Crystal & Symmetry & Theory & Real dielectric function ε$_{1}$(633 nm) & Imaginary part of the dielectric constant at a wavelength of 633 nm \\
\hline
Zr$_{2}$PdGe$_{2}$ & P4/mbm & r2SCAN & 5.4 & 17 \\